Lu2Si2O7 (space group Fd-3m)
functional: DFT (LDA)
cell volume (Z = 8): 843.3 Å³

NbVPt2 (space group No. 123)
functional: r2SCAN+rVV10
unit-cell volume (Z = 1): 59.88 Å³

BiSb (space group No. 10)
functional: DFT (PBEsol)
volume of the conventional unit cell (Z = 6): 389.6 Å³
volume per atom: 32.47 Å³

MoNi3 (space group R-3m)
functional: hybrid DFT (HSE06)
remark: doubtful: the cell isn't fully relaxed
conventional cell volume (hexagonal axes): 147.9 Å³
number of atoms in the cell: 12

ZnSc2SnN4 (space group I-4)
functional: PET-MAD-S 1.6 (machine-learned potential)
unit cell volume (16 atoms): 223.7 Å³

CoNi3 (space group I4/mmm)
functional: hybrid DFT (HSE06)
remark: doubtful: it relaxed to a cell whose proportions differ from the given one's by over 8%
unit cell volume (8 atoms): 89.22 Å³

SnO2 (space group No. 154)
functional: DFT (r2SCAN)
unit cell volume (9 atoms): 149.3 Å³

LaCdIn2Al4 (space group No. 123)
functional: DFT (r2SCAN)
unit cell volume: 185.9 Å³
number of formula units Z: 1

Ta2W2Cu (space group C2/m)
functional: hybrid DFT (HSE06)
unit cell volume: 161.7 Å³
number of atoms in the cell: 10
volume per atom: 16.17 Å³

ZnRh2In (space group Fm-3m)
functional: HISS
volume of the conventional unit cell: 235.5 Å³
number of formula units Z: 4
volume per atom: 14.72 Å³

L21 NbNi2Sn
functional: optB86b-vdW
volume of the conventional unit cell: 234.7 Å³
number of formula units Z: 4
volume per atom: 14.67 Å³

ZrTaSi (space group No. 69)
functional: optB86b-vdW
conventional cell volume (24 atoms): 416.6 Å³

HfSeH2 (space group No. 166)
functional: rev-vdW-DF2
cell volume (hexagonal axes): 304.5 Å³
number of formula units Z: 6

K2LaBiTe4 (space group No. 10)
functional: DFT (PBEsol)
unit-cell volume: 295.3 Å³
number of formula units Z: 1
volume per atom: 36.92 Å³

Ga2NCl (space group No. 31)
functional: DFT (LDA)
unit cell volume: 134.3 Å³
number of formula units Z: 2

CeNi2Ge2 (space group No. 139)
functional: AM05
conventional cell volume (Z = 2): 159.8 Å³
volume per atom: 15.98 Å³